First-principles data

When ThFe5 (P6/mmm) is calculated with r2SCAN, the real part of the dielectric constant at a wavelength of 633 nm is -0.86 and the imaginary part of the dielectric function at 633 nm is 26. When C14H14Cl2N4O4 (P21/c) is calculated with r²SCAN+rVV10, the 2p-projected electron count per N site in the occupied bands is 3.9, the band center ε_2p − E_VBM of occupied N states is -5.07 eV, the 3p-projected electron count per Cl site in the occupied bands is 5.1 and the band center ε_3p − E_VBM of occupied Cl states is -3.63 eV. We ran PET-MAD-S 1.6+D3(BJ) (machine-learned potential) on In4Nb2VPO16 (Imm2) and found that its Hill-averaged shear modulus GH is 40.06 GPa, its Young's modulus E in the Hill approximation is 102.9 GPa, its ω_max(Γ) of the simulation cell is 1072 cm^-1, its alloy formation enthalpy from the Amm2 parent compounds In2NbVO8 and In2NbPO8 is 2.993 meV/atom, its Poisson's ratio from the Hill-averaged bulk and shear moduli is 0.285 and its polycrystalline longitudinal elastic wave velocity vl is 5.153 km/s. When CeSi2 (I41/amd) is calculated with r2SCAN, the calculated energy gap is 0.00 eV. Experimentally, it has a band gap of 0 eV (ThSi2 type, a metal, no gap). We ran r²SCAN+U on CsMnInF6 (Imma) and found that its volume is 18.3 Å³ per atom. When TiRhCuAl (F-43m) is calculated with MACE-MPA-0 (machine-learned potential), the lowest zone-centre optic mode frequency (negative when imaginary) is 116.3 cm^-1. We ran HSE06 with spin–orbit coupling on electrons in Ag2SiTe3 (Cc) and found that its peak thermoelectric power factor per relaxation time at 300 K is 8.7 ×10¹⁰ W/(m K² s), its peak thermoelectric power factor per relaxation time at 600 K is 19 ×10¹⁰ W/(m K² s) and its peak thermoelectric power factor per relaxation time at 900 K is 26 ×10¹⁰ W/(m K² s). We ran r2SCAN on HfFe6Ge6 (P6/mmm) and found that its L* (CIELAB colour) is 77, its color coordinate a* is 0.00, its colour coordinate b* is 4 and its C*ab is 4. We ran r²SCAN+rVV10 on AgPd3Cl8 (C2/m) and found that its calculated smallest valence-to-conduction band separation at the same k-point is 0.31 eV. We ran r²SCAN with spin–orbit coupling on Nb2Mn3Ni (R-3m) and found that its orbital moment of Nb with magnetisation in the [0.50 1 0.10] direction is -0.007 μ_B and its orbital moment of Ni with magnetisation in the [0.50 1 0.10] direction is 0.009 μ_B. We ran r²SCAN+rVV10 on NaSH·H2O (C2/m) and found that its shortest O–H bond length is 0.99 Å, its shortest H–S bond length is 1.35 Å and its shortest Na–O bond length is 2.31 Å. We ran r²SCAN+U on Ca3MnFe2O8 (P21) and found that its shear modulus is 71.1 GPa, its tensile modulus is 185 GPa, its Poisson ratio is 0.30, its theoretical density is 4.22 g/cc, its bulk modulus under hydrostatic loading is 154 GPa and its AU is 0.08. We ran r2SCAN on BaSr2(AsO4)2 (R-3m) and found that its E above hull is 10 meV/atom, its crystal binding energy relative to isolated atoms is 5.13 eV atom⁻¹ and its theoretical density is 5.23 g/cc. When NaYO2 (P63/mmc) is calculated with LDA, the calculated minimum direct energy gap is 4.279 eV. When Na4CaH6 (Cmcm) is calculated with r²SCAN shifted to the HSE06 gap, the direct absorption onset at α = 1 μm⁻¹ is 4.88 eV, the calculated blueshift of the absorption onset from the bandgap is 0.74 eV, the direct absorption onset at α = 10 μm⁻¹ is 5.26 eV, the direct-transition absorption coefficient α(589 nm) is 0.00 per μm and the maximum theoretical PV efficiency for a 0.5-micrometer-thick absorber (direct absorption only) is 0.0 %. When Sc3AuO (I4/mcm) is calculated with r2SCAN, the L* (CIELAB colour) is 72, the color coordinate a* is 4, the colour coordinate b* is 2 and the C*ab is 4.